crystal & symmetry & functional & remark & result \\
\hline
InTiAlP3 & P3m1 & r2SCAN meta-GGA & another spin order may be lower & net moment per formula unit 1.00 μB \\
tetragonal MgGaAlSiN$_4$ & I-4 & r²SCAN+rVV10 & - & magnetic moment 0.00 μB per formula unit \\
rock salt chromium mononitride & - & r²SCAN+rVV10 & - & net moment 0.00 μB/formula unit \\
rhombohedral Ni$_4$CuAl$_3$ intermetallic & R-3m & r2SCAN meta-GGA & - & net magnetic moment per f.u. 0.00 Bohr magnetons \\
La3InHf5Se3S10 & C2/m & r2SCAN meta-GGA & - & net magnetic moment per f.u. 0.00 Bohr magnetons \\
Co2Ni2GeSi & P4mm & DFT-LDA & - & net magnetic moment 0.00 μB per formula unit \\
hexagonal NiFe$_2$AsTe$_2$ & P6$_3$/mmc & r2SCAN meta-GGA & the magnetic order is undecided & magnetic moment per formula unit 0.7 μB \\
Hf5CrTe2 & I4/mcm & r²SCAN+rVV10 & - & magnetic moment 0.00 μB per formula unit \\
rhombohedral Sc$_3$WO$_6$ (scandium tungsten oxide) & R3 & r²SCAN+U & - & net magnetic moment 0.00 μB/formula unit \\
Ti2KF7 & #10 & r²SCAN+U & - & net moment per formula unit 0.00 μB \\
rhombohedral TbDy$_3$Al$_8$ intermetallic & R3m & r2SCAN meta-GGA & 4f moments left out & total spin moment 0.00 μB per formula unit \\
ZnRh5Mg2B2 & #127 & r2SCAN meta-GGA & - & total spin moment 0.00 μB/formula unit \\
tetragonal CaPd$_3$P (calcium palladium phosphide) & P4/nmm & r2SCAN meta-GGA & - & magnetic moment per formula unit 0.00 μB \\
monoclinic V$_3$Al$_3$BiSb$_2$ (vanadium aluminum bismuth antimonide) & C2 & DFT-LDA & another spin order may be lower & total spin moment 1.10 μB/formula unit \\
CaFeGe2O6 & P21/c & r²SCAN+U & - & total magnetic moment 0.00 μB per formula unit \\
anatase hafnia & I4$_1$/amd & DFT (PBE) & - & total magnetic moment 0.00 μB per formula unit \\